{"formula": "SnSe/ZnPS3 heterobilayer", "xc": "r²SCAN+rVV10 with HSE06 band edges", "remark": "this method failed a lab check: barrier for holes", "VBM of ZnPS3 relative to SnSe [eV]": -2.078}
{"formula": "Mo0.25W0.75S2/HfS2 heterobilayer", "xc": "r²SCAN+rVV10 with HSE06 band edges", "remark": "this method failed a lab check: barrier for holes", "VBM of HfS2 relative to Mo0.25W0.75S2 [eV]": -0.893}
{"formula": "SnS/GaS heterobilayer", "xc": "r²SCAN+rVV10 with HSE06 band edges", "remark": "this method failed a lab check: barrier for holes", "VBM of GaS relative to SnS [eV]": -1.74}
{"formula": "WTeSe/MgAl2Se4 heterobilayer", "xc": "r²SCAN+rVV10 with HSE06 band edges", "remark": "this method failed a lab check: barrier for holes", "VBM of MgAl2Se4 relative to WTeSe [eV]": 0.0107}
{"formula": "MoSi2N4/BiI3 heterobilayer", "xc": "r²SCAN+rVV10 with HSE06 band edges", "remark": "this method failed a lab check: barrier for holes", "VBM of BiI3 relative to MoSi2N4 [eV]": -0.835}
{"formula": "ZrSSe/WSi2N4 heterobilayer", "xc": "r²SCAN+rVV10 with HSE06 band edges", "remark": "this method failed a lab check: barrier for holes", "VBM of WSi2N4 relative to ZrSSe [eV]": 0.651}
{"formula": "WSSe on WTeSe", "xc": "r²SCAN+rVV10 with HSE06 band edges", "remark": "this method failed a lab check: barrier for holes", "VBM of WTeSe relative to WSSe [eV]": -0.157}
{"formula": "WSeS/WS2 heterobilayer", "xc": "r²SCAN+rVV10 with HSE06 band edges", "remark": "this method failed a lab check: barrier for holes", "VBM of WS2 relative to WSeS [eV]": 0.0522}
{"formula": "MoSTe/MoSSe heterobilayer", "xc": "r²SCAN+rVV10 with HSE06 band edges", "remark": "this method failed a lab check: barrier for holes", "VBM of MoSSe relative to MoSTe [eV]": -0.780}
{"formula": "HfSSe on Mo0.75W0.25Se2", "xc": "r²SCAN+rVV10 with HSE06 band edges", "remark": "this method failed a lab check: barrier for holes", "VBM of Mo0.75W0.25Se2 relative to HfSSe [eV]": 0.637}
{"formula": "MgPSe3 on phosphorene", "xc": "r²SCAN+rVV10 with HSE06 band edges", "remark": "this method failed a lab check: barrier for holes", "VBM of phosphorene relative to MgPSe3 [eV]": 1.20}
{"formula": "Mo0.25W0.75S2/MoSeTe heterobilayer", "xc": "r²SCAN+rVV10 with HSE06 band edges", "remark": "this method failed a lab check: barrier for holes", "VBM of MoSeTe relative to Mo0.25W0.75S2 [eV]": 0.923}